First-principles data

When LaCr3O6 [No. 63] is calculated with r²SCAN+U (remark: the crystal is unstable), the energy released on reaction with ice is 0.65 eV per molecule.